Simulation summary

According to band alignment in G0W0 (on r²SCAN's bands), the (110) surface of Nd3Au3Bi4 in I-43d (remark: about 0.3 eV less on a face of like energy; 4f levels left out) has a surface IP (G0W0) of 4.97 eV, a surface G0W0 electron affinity of 4.26 eV, a VBO for holes coming from GaAs (G₀W₀, most stable face) of -0.77 eV and a G0W0 barrier min(Φ_e, Φ_h) for injection from GaAs of -0.77 eV.

At the band alignment in G0W0 (on r²SCAN's bands) level, the Ga2 Se5 (20-1) surface in C2/m, monoclinic (remark: the crystal distorts in a learned potential) shows a surface IP (G0W0) of 6.14 eV, a surface G0W0 electron affinity of 4.32 eV, a VBO for holes coming from CdTe (G₀W₀, most stable face) of -0.15 eV, a G0W0 barrier min(Φ_e, Φ_h) for injection from CdTe of -0.15 eV and an electron injection barrier from CdTe at the most stable face (G0W0) of 0.17 eV.